Simulation summary

At the DFT (r2SCAN) level, Zn5CdTe6 (space group P31m) (remark: without LO-TO splitting) shows a maximum zone-center phonon frequency (no LO-TO splitting) of 182 1/cm.
At the r²SCAN+rVV10 level, CdBeTe2 (space group Pna21) (remark: without LO-TO splitting) shows a maximum zone-center phonon frequency (no LO-TO splitting) of 456 1/cm.
When ZnWO4 (P2/c) is measured, the highest zone-centre phonon is 906.9 cm⁻¹ (wolframite, 298 K, highest Raman-active mode, Ag; infrared modes not listed, Raman spectroscopy). At the hybrid DFT (HSE06) level, ZnWO4 (space group P2/c) (remark: without LO-TO splitting) shows a maximum zone-center phonon frequency (no LO-TO splitting) of 927 1/cm.
According to PBE0, ErBO3 (space group P-1) (remark: without LO-TO splitting) has a maximum zone-center phonon frequency (no LO-TO splitting) of 1444 1/cm.